DFT results

rhombohedral Tl11Nb3O12(TeO3) [R3, no. 146] by r²SCAN with independent particles and HSE06's gap, at long wavelengths → independent-particle birefringence Δn in the long-wavelength limit 0.013, zero-frequency IPA refractive index n(0) 2.08
orthorhombic K2MgTe2 [Ibam, no. 72] by r²SCAN+rVV10 with independent particles and HSE06's gap, at long wavelengths → independent-particle birefringence Δn in the long-wavelength limit 0.038, zero-frequency IPA refractive index n(0) 2.08